First-principles data

PBEsol+D3(BJ) predicts that Ag2Se (space group Pnma) (remark: doubtful: it includes the strain energy of another functional's geometry) has a heat of formation of 0.03 eV atom⁻¹. Measurements on Ag2Se (P212121) find a formation enthalpy of -9 kcal/mol (298 K).
DFT-r2SCAN gives tetragonal Nb1 Rh1 Ru1 Ta1 (space group I4̄m2) an Im ε_inter at ħω = 3 eV of 24 and an Im ε_inter at ħω = 5 eV of 15.
rVV10 gives monoclinic Mo2 S1 Se7 W2 (space group Cm) (-1% uniaxial strain parallel to [001]) a lowest Γ-point phonon frequency excluding acoustic modes (imaginary reported as negative) of 22.84 cm^-1.
r2SCAN+U gives monoclinic B5 Ce1 O10 Zn1 (space group P2₁/c) a bulk modulus B of 160 GPa.
r2SCAN + SOC gives orthorhombic Co1 Ni6 V2 (space group Fmmm) a V orbital magnetic moment (spin quantization axis along b) of -0.008 Bohr magnetons and an orbital magnetic moment of vanadium with spins along the a axis of 0.000 Bohr magnetons.
PBEsol+SOC predicts that monoclinic Ir1 Li2 Na2 O4 (space group C2/m) has a maximum local spin moment of 0.326 Bohr magnetons and a maximum absolute local orbital moment of 0.060 Bohr magnetons.
HSE06+D3 predicts that a two-dimensional crystal of 16H polytype of cadmium(II) iodide (space group P6₃mc) (2-layer) has an energy of cleavage of 0.14 J m⁻².
DFT-r2SCAN predicts that hexagonal As1 B1 Hf2 (space group P6₃/mmc) has a bulk modulus B of 152 GPa.
r2SCAN+rVV10 predicts that GaP (111)B deposited on Bi₂Te₃ (0001) has a separation work of 0.41 J m⁻² and a d_min (film–substrate) of 2.66 Å.
DFT-HSE06 predicts that double perovskite Eu₂NiMnO₆ has a calculated bandgap of 2.20 eV.
r2SCAN+rVV10 with HSE06 band edges gives a Cs (111) contact to hexagonal BN (0001) (remark: this method failed a lab check: a barrier's change between two metals on one substrate) an n-type Schottky barrier of 0.32 eV and a p-type Schottky barrier of 5.19 eV.
DFT-r2SCAN gives Ti2Mn2Co2GeSi (space group P-4m2) a band gap pressure coefficient of 5.1 meV/GPa, a calculated dE_g/d ln V of -1.17 eV, a calculated volume deformation potential of the minimum direct band gap of -1.17 eV and a bulk modulus B of 230 GPa.
DFT-r2SCAN gives monoclinic Ba2 Ca3 Rh2 (space group C2/m) a mean atoms-in-molecules (AIM) charge on Ba of 0.79 e, a mean atoms-in-molecules (AIM) charge on Ca of 1.02 e and a mean atoms-in-molecules (AIM) charge on Rh of -2.28 e.
DFT-r2SCAN gives monoclinic magnesium metavanadate (space group C2/c) (300 K) a frequency below which phonons contribute 50% of κL in 100 nm grains of 102 cm^-1 and a frequency below which phonons contribute 90% of κL in 100 nm grains of 703 cm^-1.
DFT-r2SCAN gives cubic Ir1 Pd1 Sc1 Zr1 (space group F4̄3m) a g(EF) of 0.60 per eV per atom.
DFT-r2SCAN gives half-Heusler VFeSb a shear modulus of 44 GPa and a Young's modulus (Y) of 108 GPa.